First-principles data

Crystal; Space group; System; expt.; Method; Remark; Result
calcium monophosphide; P-62m, No. 189; T = 300 K; -; r²SCAN; -; "frequency at 50% cumulative lattice thermal conductivity 98 cm-1; frequency at 90% cumulative lattice thermal conductivity 194 cm-1"
YMnRuP2; I-4m2; -; -; r²SCAN; -; "electric field gradient V_zz at Ru 3.63 ×10²¹ V/m²; EFG asymmetry (Ru) 0.11; absolute value of the nuclear quadrupole coupling constant of ruthenium 40.3 MHz; max. NQR freq. (Ru) 12.1 MHz; electric field gradient V_zz at P 5.72 ×10²¹ V/m²; EFG asymmetry (P) 0.27"
60Al2O3–40SrO glass (mol%); -; -; -; r2SCAN+rVV10; "a learned potential made the glass; this method failed its lab check; its conductivities tend to be low"; "Allen–Feldman thermal conductivity κ_AF at room temperature 0.943 W/(m K); thermal diffusivity κ/(ρc) at room temperature 0.439 mm²/s"
Ca4Pd3Zn; Pmm2; -; -; r²SCAN; -; V/N 24.1 Å³/atom
vanadium tungsten nickel silicide V3WNi3Si5; R3m, No. 160; -; -; BEEF-vdW; doubtful: it includes the strain energy of another functional's geometry; formation energy from the elements -0.04 eV per atom
WMoTeSeS2; P3m1, No. 156; T = 300 K; -; r2SCAN+rVV10; -; "phonon frequency below which 50% of the heat is carried for a grain size of 100 nm 99 cm-1; phonon frequency below which 90% of the heat is carried for a grain size of 100 nm 153 cm-1"
intermetallic PdAu2AgIn2; R3m, No. 160; -; -; HSE; -; density of states within about 0.2 eV of the Fermi energy 0.339 states/eV per atom
cesium thulium cadmium telluride CsTmCdTe3; Cmcm, No. 63; -; density 6.036 g/cm³ (orthorhombic, X-ray density); r2SCAN+rVV10; 4f levels left out; "energy above hull (E_hull) 0.0 meV per atom; mass per unit volume 6.08 g/cm^3; energy of formation including the spin-orbit interaction -1.268 eV per atom"
potassium lead gallium fluoride KPbGaF6; P312, No. 149; -; -; r2SCAN shifted to the HSE06 gap; -; "refractive index perpendicular to the c axis at 589 nm 1.54; refractive index n_c at 589 nm 1.50"
Ta4W2Ga3C3; C2/c; -; -; r²SCAN; -; "Fermi-level DOS projected onto Ta 5d orbitals (per eV per Ta atom) 0.48; Fermi-level DOS projected onto W 5d orbitals (per eV per W atom) 0.74; Fermi-level DOS projected onto Ga 4s orbitals (per eV per Ga atom) 0.044; Fermi-level DOS projected onto Ga 4p orbitals (per eV per Ga atom) 0.13; Fermi-level DOS projected onto C 2p orbitals (per eV per C atom) 0.088"
manganese aluminum tin silicide Mn2AlSn3Si3; Cmcm, No. 63; -; -; r²SCAN; -; "rigidity modulus 44 GPa; Young's modulus 112 GPa"
intermetallic Ba2Mg12Zn5; R-3m, No. 166; -; -; r²SCAN; -; "L* 90; CIELAB a* 1; colour coordinate b* 1; CIELAB chroma C* 1"